* SnZn2SiN4 in Pc: PET-MAD-S 1.6 (machine-learned potential) volume of the unit cell 189.3 Å³, number of formula units Z 2